Simulation summary

We ran DFT (PBEsol) on Cu substituting for Zn in Sc4AuZnGa2 (space group R-3m) (1 in 4) and found that its electronic density of states near the Fermi level (within about 0.4 eV) is 0.728 states/eV per atom.
When Rb3Sc(PO4)2 (space group P-3m1) is calculated with r2SCAN meta-GGA, the ΔE_hull is 0.0 meV/atom, the cohesive energy (E_coh) is 5.31 eV atom⁻¹ and the calculated density is 3.83 g/cm³.
When YHfPt4Si2 (space group Amm2) is calculated with r2SCAN meta-GGA, the zz component of the Y electric-field-gradient tensor in its principal axis system is -3.53 ×10²¹ V/m², the EFG asymmetry parameter η at the Y site is 0.30 and the EFG asymmetry parameter η at the Hf site is 0.54.
We ran HSE06 hybrid DFT on a vacancy on the tellurium sublattice in RuAsTe (space group P21/c) (remark: further charges may be stable) and found that its (2+/1+) double donor level above the valence band is 0.51 eV, its (2+/1+) double donor level below the conduction band is 1.13 eV, its (1+/0) donor level above the valence band is 0.79 eV, its donor ionization energy (1+/0) is 0.85 eV, its acceptor ionization energy (0/1-) is 1.12 eV and its (0/1-) acceptor level below the conduction band is 0.52 eV.